Simulation summary

r2SCAN with spin-orbit coupling gives As2TeSe2 (R-3m) an E_inv (r2SCAN, negative for inverted bands) of -1.10 eV.